Computed values

Sc2In2O (space group R-3m)
functional: MACE-MPA-0 (machine-learned potential)
shear modulus (Hill average): 22.29 GPa
Young's modulus (Hill average): 60.84 GPa
elastic constant C11: 144.3 GPa
elastic constant C12: 51.27 GPa
elastic constant C13: 31.97 GPa
elastic constant C33: 156.8 GPa

Cd5GaMn2 (space group #55), fixed Mn2Zn5Ga cell
functional: PET-OMat-S (machine-learned potential)
shear modulus (Hill average): 71.02 GPa
Young's modulus (Hill average): 197.1 GPa
Poisson's ratio (Hill average): 0.387
longitudinal speed of sound in a polycrystal: 5.884 km/s
transverse speed of sound in a polycrystal: 2.523 km/s
elastic Debye temperature: 353.9 K

Ca3InO (space group #194)
functional: MACE-MPA-0 (machine-learned potential)
shear modulus (Hill average): 12.30 GPa
Young's modulus (Hill average): 33.14 GPa
elastic constant C11: 69.69 GPa
elastic constant C12: 34.57 GPa
elastic constant C13: 7.74 GPa
elastic constant C33: 86.96 GPa

ordered Ga0.5Al0.5Sb (space group #122)
functional: PET-MAD-S 1.6 (machine-learned potential)
shear modulus (Hill average): 26.91 GPa
Young's modulus (Hill average): 68.43 GPa
elastic constant C11: 74.11 GPa
elastic constant C12: 37.97 GPa
elastic constant C13: 37.95 GPa
elastic constant C33: 73.26 GPa

BaGa2Ni3 (space group #191)
functional: MACE-MPA-0 (machine-learned potential)
shear modulus (Hill average): 34.09 GPa
Young's modulus (Hill average): 88.46 GPa
elastic constant C11: 106.3 GPa
elastic constant C12: 45.22 GPa
elastic constant C13: 55.98 GPa
elastic constant C33: 136.0 GPa

C4HfNb3 (space group #221)
functional: PET-OMat-S (machine-learned potential)
shear modulus (Hill average): 162.8 GPa
Young's modulus (Hill average): 406.7 GPa
elastic constant C11: 561.8 GPa
elastic constant C12: 125.1 GPa
elastic constant C44: 133.5 GPa
Poisson's ratio (Hill average): 0.249

FeNiPdPt (space group #25)
functional: EAM (force field)
shear modulus (Hill average): 55.19 GPa
Young's modulus (Hill average): 151.5 GPa
Poisson's ratio (Hill average): 0.372
longitudinal speed of sound in a polycrystal: 4.494 km/s
transverse speed of sound in a polycrystal: 2.026 km/s
elastic Debye temperature: 290.5 K

Ag2CaS4Sn (space group #121)
functional: PBEsol
shear modulus (Hill average): 8.87 GPa
Young's modulus (Hill average): 25.21 GPa
elastic constant C11: 70.03 GPa
elastic constant C12: 63.65 GPa
elastic constant C13: 48.48 GPa

Li2SnO3 (space group Cmmm)
functional: PBEsol
shear modulus (Hill average): 40.46 GPa
Young's modulus (Hill average): 109.0 GPa
Poisson's ratio (Hill average): 0.347
longitudinal speed of sound in a polycrystal: 6.003 km/s
transverse speed of sound in a polycrystal: 2.902 km/s

Al4PAs3 (space group P-4m2)
functional: PET-MAD-S 1.6+D3(BJ) (machine-learned potential)
shear modulus (Hill average): 41.85 GPa
Young's modulus (Hill average): 105.3 GPa
elastic constant C11: 137.1 GPa
elastic constant C12: 26.51 GPa
elastic constant C13: 54.15 GPa
elastic constant C33: 109.3 GPa

Ca2SSe4Zn3 (space group #160)
functional: SevenNet-0 (machine-learned potential)
shear modulus (Hill average): 14.06 GPa
Young's modulus (Hill average): 38.19 GPa
elastic constant C11: 65.50 GPa
elastic constant C12: 30.49 GPa
elastic constant C13: 30.75 GPa
elastic constant C33: 91.96 GPa

InNi2Pd (space group #123)
functional: PET-OMat-S (machine-learned potential)
shear modulus (Hill average): 52.45 GPa
Young's modulus (Hill average): 140.8 GPa
elastic constant C11: 193.6 GPa
elastic constant C12: 134.6 GPa
elastic constant C13: 127.9 GPa
elastic constant C33: 178.5 GPa

CdPt2Sc (space group #123)
functional: PET-MAD-S 1.6 (machine-learned potential)
shear modulus (Hill average): 45.21 GPa
Young's modulus (Hill average): 122.3 GPa
elastic constant C11: 187.7 GPa
elastic constant C12: 93.30 GPa
elastic constant C13: 125.6 GPa
elastic constant C33: 191.9 GPa

Ba3MgO4 (space group #167)
functional: MACE-MPA-0 (machine-learned potential)
shear modulus (Hill average): 30.70 GPa
Young's modulus (Hill average): 79.78 GPa
elastic constant C11: 124.1 GPa
elastic constant C12: 52.50 GPa
elastic constant C13: 44.19 GPa
elastic constant C33: 81.75 GPa

ordered Ti2In0.5Ga0.5 (space group #12)
functional: MACE-MPA-0 (machine-learned potential)
shear modulus (Hill average): 44.77 GPa
Young's modulus (Hill average): 119.1 GPa
Poisson's ratio (Hill average): 0.331
longitudinal speed of sound in a polycrystal: 5.438 km/s
transverse speed of sound in a polycrystal: 2.736 km/s
elastic Debye temperature: 352.5 K

zinc gallium selenide (ZnGa2Se4) (space group #227)
functional: PBEsol
shear modulus (Hill average): 27.14 GPa
Young's modulus (Hill average): 72.16 GPa
elastic constant C11: 86.47 GPa
elastic constant C12: 62.56 GPa
elastic constant C44: 46.53 GPa
Poisson's ratio (Hill average): 0.330